| compound | space group | functional | result |
|---|---|---|---|
| Zr$_{3}$CS$_{3}$ | P2$_{1}$/m, #11 | DFT-r2SCAN | n(Zr 4d) per atom summed over filled states 2.8; n(C 2p) per atom summed over filled states 3.3; C 2p-band center vs. E$_{F}$ (occupied states) -3.49 eV; n(S 3p) per atom summed over filled states 4.6; S 3p-band center vs. E$_{F}$ (occupied states) -3.88 eV |
| FeLaC$_{2}$ | Cc, #9 | DFT-r2SCAN | n(C 2p) per atom summed over filled states 3.2; C 2p-band center vs. E$_{F}$ (occupied states) -4.74 eV |
| trigonal Ba$_3$Tb$_2$IrO$_9$ | P$\bar{3}$m1, trigonal | DFT-r2SCAN | n(Ba 5p) per atom summed over filled states 5.9; barium 5p band centre (filled states only, valence band top at zero) -11.33 eV; n(Tb 5d) per atom summed over filled states 1.4; terbium 5d band centre (filled states only, valence band top at zero) -2.38 eV; n(Ir 5d) per atom summed over filled states 6.0; iridium 5d band centre (filled states only, valence band top at zero) -4.97 eV |
| BiInCoLa$_{2}$ | P4/mmm, #123 | r2SCAN+rVV10 | n(In 5s) per atom summed over filled states 1.3; In 5s-band center vs. E$_{F}$ (occupied states) -5.87 eV; n(In 5p) per atom summed over filled states 1.9; In 5p-band center vs. E$_{F}$ (occupied states) -2.49 eV; n(Bi 6s) per atom summed over filled states 1.7; Bi 6s-band center vs. E$_{F}$ (occupied states) -10.77 eV |
| Au$_{4}$Sr$_{3}$Ge$_{4}$ | Immm, #71 | DFT-r2SCAN | n(Au 5d) per atom summed over filled states 9.7; Au 5d-band center vs. E$_{F}$ (occupied states) -4.99 eV; n(Ge 4s) per atom summed over filled states 1.6; Ge 4s-band center vs. E$_{F}$ (occupied states) -8.61 eV; n(Ge 4p) per atom summed over filled states 3.4; Ge 4p-band center vs. E$_{F}$ (occupied states) -2.83 eV |
| VOF$_{3}$ | Cm, #8 | r2SCAN+rVV10 | n(V 3d) per atom summed over filled states 2.7; vanadium 3d band centre (filled states only, valence band top at zero) -3.23 eV; n(O 2p) per atom summed over filled states 4.5; oxygen 2p band centre (filled states only, valence band top at zero) -1.78 eV; n(F 2p) per atom summed over filled states 5.4; fluorine 2p band centre (filled states only, valence band top at zero) -2.36 eV |
| CaLa2Ag | Immm | DFT-r2SCAN | n(La 5d) per atom summed over filled states 2.6; La 5d-band center vs. E$_{F}$ (occupied states) -0.88 eV; n(La 4f) per atom summed over filled states 0.1; La 4f-band center vs. E$_{F}$ (occupied states) -0.67 eV; n(Ag 4d) per atom summed over filled states 9.8; Ag 4d-band center vs. E$_{F}$ (occupied states) -4.95 eV |
| Al$_{4}$Au$_{2}$LaSi | P4/nmm, #129 | DFT-r2SCAN | n(Al 3p) per atom summed over filled states 2.2; Al 3p-band center vs. E$_{F}$ (occupied states) -4.05 eV; n(Si 3p) per atom summed over filled states 3.0; Si 3p-band center vs. E$_{F}$ (occupied states) -3.50 eV |